compound  space group  functional  remark  result
BaMnSb2  Imm2  r2SCAN+rVV10  -  total magnetic moment 0.00 μB per formula unit
V2ReH  I-4m2  DFT (r2SCAN)  -  total magnetic moment 0.00 μB/formula unit
KSbTeO6  Imma  hybrid DFT (HSE06)  -  net magnetic moment 0.00 μB/formula unit
TaI2Cl2  Immm  HSE06+D3  -  net magnetic moment 0.00 μB per formula unit
Cu2TcCl6  R-3  r2SCAN+rVV10  -  magnetic moment per formula unit 0.00 μB
β-Cu2P2O7  C2/m  DFT (r2SCAN)  -  magnetic moment per formula unit 0.00 μB
BaCo5Ga6  P6/mmm  DFT (r2SCAN)  the magnetic order is undecided  net moment per formula unit 0.00 μB
ErZnAsO  P4/nmm  DFT (r2SCAN)  4f moments left out  magnetic moment per formula unit 0.00 μB
Sr2SiS4  Ama2  DFT (r2SCAN)  -  magnetic moment per formula unit 0.00 μB
rhombohedral FeF3  R-3c  DFT (PBE)  -  total spin moment per formula unit 0.00 μB
Fe3Pt2Pd  P4/mmm  PBEsol+SOC  another spin order may be lower  magnetic moment 9.87 μB/formula unit
Pt12(BF4)(PO4)(SO4)10  P2  DFT (r2SCAN)  -  total magnetic moment per formula unit 0.00 μB
Zr4H3  I4_1/amd  DFT (r2SCAN)  -  magnetic moment per formula unit 0.00 μB
Ce2NiO2Se2  P-4m2  DFT (r2SCAN)  -  total spin moment per formula unit 0.08 μB
paramontroseite VO2  Pnma  BEEF-vdW  -  net magnetic moment per f.u. 1.00 μ_B
SrRuO3  Imma  DFT (r2SCAN)  -  magnetic moment 2.0 μB/formula unit
D03 Fe3Ga  -  vdW-DF-cx  -  magnetic moment per formula unit 6.0 μB
TiMoTc2  Fm-3m  DFT (r2SCAN)  -  net magnetic moment per f.u. 0.00 μ_B
PtAuAsS2  Cmc2_1  DFT (r2SCAN)  -  total spin moment 0.00 μB per formula unit
AuCuFe2O4  P-6m2  SCAN+rVV10  another spin order may be lower  total magnetic moment 9.83 μB per formula unit
NiSbS  P2_13  DFT (r2SCAN)  -  total magnetic moment per formula unit 0.00 μB
Cs2Cu2SnS4  C2  DFT (r2SCAN)  -  magnetic moment 0.00 μB per formula unit
Mg3B2N4  C222  hybrid DFT (HSE06)  -  total spin moment 0.00 μB/formula unit
Sr5Cu6ThO12  C2/m  DFT (r2SCAN)  -  net magnetic moment 0.00 μB/formula unit
TiTaMnRh  P4mm  DFT (r2SCAN)  -  magnetic moment per formula unit 0.00 μB
SrCuMnTe3  P2_1/m  r2SCAN+rVV10  -  magnetic moment 4.15 μB per formula unit
Li2AgF6  P4_2/mnm  PBE0  -  net magnetic moment per f.u. 0.00 μ_B
Cs6RbSbTe  P-6  DFT (PBE)  -  net magnetic moment 0.00 μB/formula unit
LiCrMnGe  F-43m  DFT (r2SCAN)  -  magnetic moment 0.22 μB per formula unit
SrPr3Ni4  P2_1/m  DFT (r2SCAN)  4f moments left out  magnetic moment per formula unit 0.00 μB
ScV2Ge  I4_1/amd  DFT (r2SCAN)  -  magnetic moment per formula unit 0.00 μB
Eu3AsBr3  Pm-3m  r2SCAN+rVV10  -  total magnetic moment per formula unit 21.0 μB